- FrRb(O2)2 (C2/m): r2SCAN unit cell volume (12 atoms) 268.6 Å³
- Zr7Fe22 (Fm-3m): r2SCAN unit cell volume 1660 Å³, number of atoms in the cell 116
- In4AlBN6 (P3m1): PBEsol unit cell volume 157.4 Å³, number of formula units Z 1, volume per atom 13.12 Å³
- Ba5Pt (Cm): r2SCAN unit cell volume (Z = 2) 649.4 Å³